Computed values

Ti6Al2As in P-62m, hexagonal / OFR2 / calculated band gap E_g: 0.00 eV
palladseite (Pd17Se15), at 300 K / r2SCAN meta-GGA / 50% quantile of the κ_L-weighted phonon frequency distribution: 26 cm⁻¹ / 90% quantile of the κ_L-weighted phonon frequency distribution: 88 cm⁻¹
Ho6PuO12 in R-3, rhombohedral / r2SCAN meta-GGA / cell volume per atom: 13.7 A^3/atom
CsNaTcI6 in P312, trigonal / r²SCAN+rVV10 / ΔH_f: -0.79 eV per atom
CaCdP2O7 in P-1, triclinic / r²SCAN+SOC / spin-splitting energy ΔE (VB): 0.00 meV / valence-band linear Rashba/Dresselhaus spin-splitting coefficient: 0.00 eV Å / conduction-electron spin splitting: 0.00 meV / conduction-band spin-splitting coefficient α: 0.00 eV Å
Mg3Ni2AuIn3 in P-62m / r2SCAN meta-GGA / Ni 3d partial density of states at the Fermi level per eV per Ni atom: 0.34 / Au 5d partial density of states at the Fermi level per eV per Au atom: 0.033 / In 5s partial density of states at the Fermi level per eV per In atom: 0.045 / In 5p partial density of states at the Fermi level per eV per In atom: 0.33
ordered Ti0.5Hf0.5CuGe2 in P4mm, tetragonal / PET-OMat-S (machine-learned potential) / c44: 78.23 GPa / Voigt-Reuss-Hill Poisson ratio ν_VRH: 0.262 / aggregate compressional wave velocity V_P: 4.819 km s⁻¹ / polycrystalline transverse sound velocity: 2.736 km s⁻¹ / Debye temperature from elastic constants: 361.0 K
ErMg(110)/InVO4(011) junction / r²SCAN+rVV10 / minimum interfacial distance: 1.96 Å / interface dipole Δ: -1.54 eV